Computed values

r2SCAN+rVV10 predicts that Sr4YS5 (I4/m) has a field gradient Vzz (Sr) of 2.28 ×10²¹ V/m², a field gradient's asymmetry (Sr) of 0.01, a quadrupole coupling size (Sr) of 16.8 MHz, a highest NQR line (Sr) of 2.80 MHz, a field gradient Vzz (Y) of 5.50 ×10²¹ V/m² and a field gradient's asymmetry (Y) of 0.00.